r2SCAN gives Ca5MgS6 (C2/m) (at 600 K) a lattice contribution to the thermal conductivity parallel to a of 4.1 W/(m K), a lattice thermal conductivity κ_l in the b direction of 3.9 W/(m K) and a κ_L along c of 4.0 W/(m K).
r2SCAN gives CoCr2S3Se (#44) (absolute temperature 600 K) a lattice contribution to the thermal conductivity of 8.1 W/(m K), an isotopically pure lattice thermal conductivity of 8.1 W/(m K), a lattice thermal conductivity of a polycrystal with 100 nm grains of 4.3 W/(m K), a lattice thermal diffusivity (D_lat) of 3.6 mm²/s, a volumetric specific heat at constant volume of 2.23 MJ/(m³ K) and an anharmonic phonon line width in % of frequency (heat-capacity-weighted average) of 1.3.
r2SCAN+U predicts that BaNi(PO4)2 (P-3) (at 300 K) has a lattice contribution to the thermal conductivity of 4.8 W/(m K), an isotopically pure lattice thermal conductivity of 4.8 W/(m K), a lattice thermal conductivity of a polycrystal with 100 nm grains of 3.5 W/(m K), a lattice thermal diffusivity (D_lat) of 2.2 mm²/s, a volumetric specific heat at constant volume of 2.23 MJ/(m³ K) and an anharmonic phonon line width in % of frequency (heat-capacity-weighted average) of 2.0.
r2SCAN gives beta-SeTi2 (absolute temperature 300 K) (remark: metallic, and in good metals electrons carry most of the heat; the lattice part leaves out scattering by electrons, so may be too high) a lattice contribution to the thermal conductivity of 7.9 W/(m K), an isotopically pure lattice thermal conductivity of 8.3 W/(m K), a lattice thermal conductivity of a polycrystal with 100 nm grains of 5.2 W/(m K), a lattice thermal diffusivity (D_lat) of 3.4 mm²/s, a volumetric specific heat at constant volume of 2.33 MJ/(m³ K) and an anharmonic phonon line width in % of frequency (heat-capacity-weighted average) of 0.45.
r2SCAN gives ordered Ge0.25Si0.75 (#115) (absolute temperature 300 K) a lattice contribution to the thermal conductivity parallel to a of 92 W/(m K), a lattice thermal conductivity κ_l in the b direction of 92 W/(m K) and a κ_L along c of 70 W/(m K). In the lab, Ge0.25Si0.75 (alloy, amorphous) shows a thermal conductivity of 0.76 W/(m K) (298 K, cross-plane, sputtered film).
r2SCAN predicts that ZrSnO4 (I-4m2) (at 600 K) has a lattice contribution to the thermal conductivity parallel to a of 10 W/(m K), a lattice thermal conductivity κ_l in the b direction of 10 W/(m K) and a κ_L along c of 5.7 W/(m K).
r2SCAN+U gives manganese selenate (MnSeO4) (#63) (absolute temperature 300 K) a lattice contribution to the thermal conductivity of 4.5 W/(m K), an isotopically pure lattice thermal conductivity of 4.5 W/(m K), a lattice thermal conductivity of a polycrystal with 100 nm grains of 3.4 W/(m K), a lattice thermal diffusivity (D_lat) of 1.9 mm²/s, a volumetric specific heat at constant volume of 2.34 MJ/(m³ K) and an anharmonic phonon line width in % of frequency (heat-capacity-weighted average) of 2.6.
r2SCAN+rVV10 gives the thallium praseodymium telluride TlPrTe2 (#166) (absolute temperature 300 K) a lattice contribution to the thermal conductivity of 1.2 W/(m K), an isotopically pure lattice thermal conductivity of 1.2 W/(m K), a lattice thermal conductivity of a polycrystal with 100 nm grains of 0.94 W/(m K), a lattice thermal diffusivity (D_lat) of 1.1 mm²/s, a volumetric specific heat at constant volume of 1.12 MJ/(m³ K) and an anharmonic phonon line width in % of frequency (heat-capacity-weighted average) of 3.4.